Calculated properties

formula  symmetry  method  result
LiMgBeH₅  P1̄, triclinic  r2SCAN  crystallographic density Dx 1.01 g cm⁻³; E_hull (compound itself excluded from the hull) 9 meV/atom; cohesive energy per atom 2.61 eV per atom
Ni₄MnO₈  C2/m, monoclinic  r2SCAN  crystallographic density Dx 5.36 g cm⁻³; cohesive energy per atom 4.61 eV per atom; electronic density of states at the Fermi level N(EF) 0.02 per eV per atom
Be₁₀Al₂C₅N₂  R3m, rhombohedral  r2SCAN  crystallographic density Dx 2.69 g cm⁻³; E_hull (compound itself excluded from the hull) 39 meV/atom; cohesive energy per atom 5.42 eV per atom
ScHf₂N  P6₃/mmc, hexagonal  r2SCAN  crystallographic density Dx 9.77 g cm⁻³; E_hull (compound itself excluded from the hull) 157 meV/atom; cohesive energy per atom 6.33 eV per atom; electronic density of states at the Fermi level N(EF) 0.75 per eV per atom